Computed values

zinc hafnium nitride Zn₄HfN₄ (space group C2/m, monoclinic); PET-OMat, harmonic, at constant volume, on a structure that the potential relaxed and DFT didn't; harmonic vibrational heat capacity at T = 298 K using a machine-learning force field (MLFF) 183.6 J/(mol K)
thallium copper protactinium sulfide Tl₂Cu₂PaS₄ (space group C2/m, monoclinic); r²SCAN; convex hull distance ΔE_hull 0.0 meV/atom; cohesive energy 4.29 eV/atom; Fermi-level density of states 0.18 per eV per atom; γ_band 3.87 mJ/(mol K²); mass per unit volume 7.26 g/cm³; formation energy with SOC -0.907 eV/atom
barium platinum antimonide Ba₂PtSb₂ (space group C2/m, monoclinic); r2SCAN+rVV10; convex hull distance ΔE_hull 30 meV/atom; cohesive energy 4.34 eV/atom; Fermi-level density of states 0.38 per eV per atom; γ_band 4.50 mJ/(mol K²); mass per unit volume 7.12 g/cm³; formation energy with SOC -1.096 eV/atom
fluorite-type F₂Sr, started as Pnma; GGA-PBEsol (remark: doubtful: a label or description may not fit the structure that was computed); entropy S at T = 298.15 K 82.02 J/(mol K) [experimental value: standard entropy 82.1 J/(mol K) (298 K)]
Ca3AgZn (space group P21/m); r²SCAN; convex hull distance ΔE_hull 13 meV/atom; cohesive energy 2.35 eV/atom; Fermi-level density of states 0.65 per eV per atom; γ_band 7.60 mJ/(mol K²); mass per unit volume 3.34 g/cm³
orthorhombic ZnSiN2 (space group Pna21); harmonic phonons in HSE06 (as a correction to r2SCAN's); lattice vibrational entropy at 298 K from HSE06 harmonic phonons 53.6 J/(mol K); lattice heat capacity at 298 K from HSE06 harmonic phonons 62.4 J/(mol K); upper edge divided by lower edge of the lowest-frequency gap in the HSE06 phonon spectrum (set to 1 without a gap) 1.22; highest Γ-point phonon frequency without LO-TO splitting (HSE06) 959 cm-1; minimum phonon frequency ω_min from the HSE06 hybrid functional (negative if imaginary, otherwise 0) 0 cm-1; minimum Γ-point optical mode frequency with the HSE06 hybrid functional (imaginary modes negative) 147 cm-1
intermetallic La₂MgAg₄Al₃ (space group P4̄m2, tetragonal); r²SCAN; convex hull distance ΔE_hull 42 meV/atom; cohesive energy 3.52 eV/atom; Fermi-level density of states 0.65 per eV per atom; γ_band 15.3 mJ/(mol K²); mass per unit volume 6.16 g/cm³
intermetallic BaY₄Zn₅ (space group P4/mmm, tetragonal); r²SCAN; convex hull distance ΔE_hull 44 meV/atom; cohesive energy 2.91 eV/atom; Fermi-level density of states 0.83 per eV per atom; γ_band 19.6 mJ/(mol K²); mass per unit volume 5.59 g/cm³
intermetallic Ta₁₇Zn₅ (space group P2/m, monoclinic); r2SCAN, harmonic; r2SCAN ratio of the top to the bottom of the first phonon gap (1 if gapless) 1; r2SCAN zero-point vibrational energy 23.4 meV/atom; phonon entropy at 298 K calculated with r2SCAN 865 J/(mol K)
RhIr3Si2 (space group Pmc21); r²SCAN; convex hull distance ΔE_hull 63 meV/atom; cohesive energy 6.59 eV/atom; Fermi-level density of states 0.49 per eV per atom; γ_band 6.96 mJ/(mol K²); mass per unit volume 15.23 g/cm³; formation energy with SOC -0.542 eV/atom
yttrium iridium antimonide YIrSb (space group Pnma, orthorhombic); r²SCAN; convex hull distance ΔE_hull 0.0 meV/atom; cohesive energy 5.61 eV/atom; Fermi-level density of states 0.43 per eV per atom; γ_band 3.03 mJ/(mol K²); mass per unit volume 10.51 g/cm³; formation energy with SOC -1.000 eV/atom
intermetallic SrMgNi (space group Immm, orthorhombic); r²SCAN; convex hull distance ΔE_hull 121 meV/atom; cohesive energy 2.71 eV/atom; Fermi-level density of states 0.40 per eV per atom; γ_band 2.85 mJ/(mol K²); mass per unit volume 3.76 g/cm³
BaO₆PbSi₂ (space group Cmcm, orthorhombic); r²SCAN; isochoric heat capacity CV at T = 50 K 49 J/(mol K); isochoric heat capacity CV at T = 100 K 91 J/(mol K); isochoric heat capacity CV at T = 200 K 145 J/(mol K); isochoric heat capacity CV at T = 298 K 177 J/(mol K); isochoric heat capacity CV at T = 600 K 222 J/(mol K); isochoric heat capacity CV at T = 1000 K 238 J/(mol K)
NiAs-type STi, +4.5% shear strain between [11-20] and [1-100]; PBEsol+DMFT; γel 3.384 mJ/(mol K²)
Sr2Pd2Ge3 (space group Cmcm); r²SCAN; convex hull distance ΔE_hull 95 meV/atom; cohesive energy 4.01 eV/atom; Fermi-level density of states 0.43 per eV per atom; γ_band 7.07 mJ/(mol K²); mass per unit volume 6.68 g/cm³
titanium manganese phosphide Ti₆MnP₂ (space group P6̄2m, hexagonal), (101̄0)-oriented surface, 5.9 Å film; PBEsol+DMFT; γel 49.887 mJ/(mol K²)
Pd (space group R3̄m, rhombohedral); PBEsol+DMFT; γel 7.947 mJ/(mol K²) [experimental value: Pd (Fm-3m): Sommerfeld coefficient 9.57 mJ/(mol K²) (calorimetric, 99.999% pure, fit below 5 K)]
non-crystalline bismuth lead oxide (Pb/(Bi+Pb) = 0.42); r2SCAN+rVV10 (remark: a learned potential made the glass); phonon entropy Sph (T = 300 K) 3.90 k_B per atom; ZPE 44.6 meV/atom
NiMn5N5 (space group P4/nmm); r2SCAN, harmonic; phonon entropy at 298 K calculated with r2SCAN 214 J/(mol K); highest Γ-point phonon frequency without LO-TO splitting (r2SCAN) 636 cm-1; most negative vibrational frequency with the r2SCAN meta-GGA (0 if all frequencies are real) 0 cm-1; frequency of the lowest-lying optic mode at the Brillouin-zone centre (r²SCAN, imaginary taken as negative) 54 cm-1; mean vibrational frequency from the r²SCAN functional 322 cm-1; r2SCAN zero-point vibrational energy 59.9 meV/atom
BBa₂FN₂ (space group Pnma, orthorhombic); r²SCAN; lattice vibrational entropy at 50 K 21.0 J/(mol K); lattice vibrational entropy at 100 K 60.0 J/(mol K); lattice vibrational entropy at 200 K 124.2 J/(mol K); lattice vibrational entropy at 298 K 169.2 J/(mol K); lattice vibrational entropy at 600 K 259.2 J/(mol K); lattice vibrational entropy at 1000 K 330.6 J/(mol K)
SmAuIn (space group P-62m); r²SCAN (remark: 4f levels left out); convex hull distance ΔE_hull 0.0 meV/atom; Fermi-level density of states 0.41 per eV per atom; γ_band 2.88 mJ/(mol K²); mass per unit volume 10.83 g/cm³; formation energy with SOC -0.873 eV/atom
intermetallic Pr₅Rh₄Sn₁₀ (space group P4/mbm, tetragonal); r²SCAN (remark: 4f levels left out); convex hull distance ΔE_hull 0.0 meV/atom; Fermi-level density of states 0.46 per eV per atom; γ_band 20.5 mJ/(mol K²); mass per unit volume 8.21 g/cm³; formation energy with SOC -0.796 eV/atom
Ba₄I₆O (space group P6₃mc, hexagonal); r2SCAN+rVV10; lattice vibrational entropy at 50 K 126 J/(mol K); lattice vibrational entropy at 100 K 270 J/(mol K); lattice vibrational entropy at 200 K 441 J/(mol K); lattice vibrational entropy at 298 K 547 J/(mol K); lattice vibrational entropy at 600 K 736 J/(mol K); lattice vibrational entropy at 1000 K 876 J/(mol K)
tin silicide SnSi₅ (space group Cmc2₁, orthorhombic); GGA-PBEsol; lowest zone-center optical phonon frequency (negative if imaginary) 24.18 cm-1; αV/3 (300 K) 1.371 ppm/K; Grüneisen γ(300 K) 0.193; heat capacity Cp at room temperature 126.18 J/(mol K); entropy S at T = 298.15 K 150.18 J/(mol K)